Simulation summary

## LuRh4Zn3 (Cmmm)
r2SCAN results
conventional cell volume (16 atoms): 232.0 Å³

## orthorhombic Ti₃Pt₂PdIn₂Al (Amm2)
r2SCAN results
unit cell volume (Z = 2): 304.3 Å³

## tetragonal Fe₂CoNiPd₄P₄ (I4̄2m)
PET-OMat-S (machine-learned potential) results
cell volume V (Z = 2): 306.1 Å³
volume per atom: 12.75 Å³

## tetragonal LiYS₂ (P4/mmm)
r2SCAN results
volume of the conventional unit cell: 80.99 Å³
number of formula units Z: 1

## SnP2S6 (R3)
rev-vdW-DF2 results
unit-cell volume (hexagonal axes, 27 atoms): 609.9 Å³

## SnGeSi2O8 (Cmm2)
PBE+rVV10L results
cell volume (24 atoms): 226.7 Å³

## orthorhombic HfSn₂GeO₈ (Cmm2)
PET-OMAD-S (machine-learned potential) results
cell volume V (Z = 2): 276.6 Å³

## In2AlGa5P6Bi2 (Pm)
r2SCAN results
cell volume V: 389.4 Å³
number of atoms in the cell: 16

## Ni7Rh4H4 (I4/mmm)
r2SCAN results
cell volume (30 atoms): 274.8 Å³

## monoclinic InGa₂Al₃P₆ (C2)
PBEsol results
cell volume V: 505.7 Å³
number of atoms in the cell: 24

## tetragonal NbAg (P4/nmm)
r2SCAN results
unit cell volume: 141.7 Å³
number of atoms in the cell: 8
volume per atom: 17.71 Å³

## orthorhombic GaAlAs₂ (Pmc2₁)
LDA results
cell volume: 178.1 Å³
number of atoms in the cell: 8

## wurtzite cadmium selenide (P6₃mc)
r2SCAN results
conventional cell volume (4 atoms): 115.5 Å³

## monoclinic Li₂AgAl₃O₆ (C2/m)
PW91 results
unit cell volume: 229.9 Å³
number of atoms in the cell: 24
volume per atom: 9.578 Å³

## monoclinic In₂AlPSb₂ (Pm)
PET-OMAD-S (machine-learned potential) results
unit cell volume: 351.0 Å³
number of formula units Z: 2
volume per atom: 29.25 Å³

## AcPt3 (P63/mmc)
r2SCAN results
cell volume V (Z = 6): 483.4 Å³

## orthorhombic Ni₁₄RhAu (Amm2)
r2SCAN results
unit cell volume (Z = 2): 362.9 Å³
volume per atom: 11.34 Å³

## hexagonal TiCuGa (P6̄2m)
PBEsol results
cell volume V: 127.6 Å³
number of atoms in the cell: 9

## orthorhombic Na₂SrZnSb₂ (Pmn2₁)
r2SCAN results
cell volume: 346.9 Å³
number of atoms in the cell: 12

## trigonal Ta₄Mo₂C₃ (P3m1)
HSE06 results
unit cell volume (Z = 1): 119.0 Å³

## trigonal Cu₂SSe (P3m1)
PBE results
volume of the conventional unit cell: 77.28 Å³
number of formula units Z: 1

## orthorhombic Mn₅In (Cmmm)
MACE-MPA-0 (machine-learned potential) results
unit cell volume: 157.5 Å³
number of formula units Z: 2

## tetragonal Fe₅GaAl₂ (P4/mmm)
SevenNet-0 (machine-learned potential) results
unit cell volume: 193.0 Å³
number of atoms in the cell: 16

## orthorhombic Pb₂BiVO₆ (Pmm2)
MACE-MPA-0 (machine-learned potential) results
unit cell volume (Z = 1): 173.0 Å³